compound & method & cell volume (hexagonal axes) [Å³] & number of atoms in the cell & volume per atom [Å³] \\
\hline
O3-LiCrO$_{2}$ & SOGGA11 & 102.6 & 12 & 8.552 \\